Calculated properties

Calculations on the ZrC/F-terminated diamond(111) interface with r2SCAN yield an interface energy of -4.31 J/m².

Calculations on the YPt2/GaN(0001) interface with r2SCAN yield an interface energy of 0.98 J/m².

Calculations on the ZrIr3/GaAs(110) interface with r2SCAN yield an interface energy of 0.41 J/m².

Calculations on Tl on InAs(110) with r2SCAN yield an interface energy of 0.52 J/m².

Calculations on the Y2In/4H-SiC(0001) interface with r2SCAN yield an interface energy of 1.58 J/m².

With r2SCAN, we obtain for the Ga/ZnS(001) interface an interface energy of 0.405 J/m².

With r2SCAN, we obtain for the ZrB12/β-Ga2O3(-201) interface an interface energy of -1.08 J/m².

With r2SCAN, we obtain for the NbSi2/diamond(111) interface an interface energy of 3.08 J/m².

Calculations on the WN/AlN(10-10) interface with r2SCAN yield an interface energy of 0.29 J/m².

With r2SCAN, we obtain for the Er3Si5/Si(111) interface, with segregated C an interface energy of 0.89 J/m².

Calculations on the Cr/3C-SiC(110) interface with r2SCAN yield an interface energy of 2.88 J/m².

Calculations on GdB2 on Ge(001) with r2SCAN yield an interface energy of 0.58 J/m².

With r2SCAN, we obtain for TiH2 on GaN(10-10) an interface energy of -0.53 J/m².

Calculations on the IrGe/diamond(111) interface with r2SCAN yield an interface energy of 3.31 J/m².

With r2SCAN, we obtain for the Be/c-BN(110) interface an interface energy of 3.00 J/m².

Calculations on the Ni3Sb/Si(001) interface with r2SCAN yield an interface energy of -0.60 J/m².

Calculations on the Zr2Cu/InAlP2(001) interface with r2SCAN yield an interface energy of -1.10 J/m².

With r2SCAN, we obtain for OsO2 on ZnO(0001) an interface energy of 0.68 J/m².

Calculations on the Cu/BAs(001) interface with r2SCAN yield an interface energy of 1.10 J/m².

With r2SCAN, we obtain for the V3Pt/InGaP2(001) interface an interface energy of 0.22 J/m².

Calculations on the ScPt/diamond(001) interface with r2SCAN yield an interface energy of 3.20 J/m².

With r2SCAN, we obtain for the Au/GaN(000-1) interface an interface energy of 1.03 J/m².

Calculations on the Mg/BAs(001) interface with r2SCAN yield an interface energy of -0.16 J/m².

With r2SCAN, we obtain for the Pt3Ga/Si(110) interface an interface energy of -1.24 J/m².